With r2SCAN+rVV10, we obtain for TiV2 [P-3m1, no. 164] a net moment of 0.00 μB/formula unit.